Computed values

Crystal & Space group & System & Functional & Volume [Å³/atom] \\
\hline
DyHfGa6 & Fm-3m & - & BEEF-vdW & 18.6 \\
Rb3Mg4Sb5O18 & C2 & no spin & r²SCAN+rVV10 & 16.5 \\
ordered CdSn0.5Si0.5O3 & R3 & -1.2% biaxial strain in the (10-10) plane & PET-OMat-S (machine-learned potential) & 12.0 \\
InF & Cmcm & - & r²SCAN+rVV10 & 20.6 \\
Mg3MoO6 & R-3 & - & r²SCAN+U & 10.8 \\
LiLaTi2O6 & R3 & - & DFT (r2SCAN) & 11.4 \\
ordered AlAs0.5P0.5 & P-4m2 & 1 + 1 superlattice & revTPSS & 21.7 \\
Ti3Ni16Ru4P6 & I4mm & - & DFT (r2SCAN) & 11.8 \\